monoclinic calcium tantalum oxide (Ca2Ta2O7) (#12), holes | r2SCAN with spin–orbit coupling | highest power factor over relaxation time (300 K) 13 ×10¹⁰ W/(m K² s) | highest power factor over relaxation time (600 K) 21 ×10¹⁰ W/(m K² s) | highest power factor over relaxation time (900 K) 23 ×10¹⁰ W/(m K² s)
triclinic C15H10Cl2O2 (#2) | r2SCAN+rVV10 | energy above hull 241 meV/atom | cohesive energy 5.22 eV/atom | density 1.57 g/cm³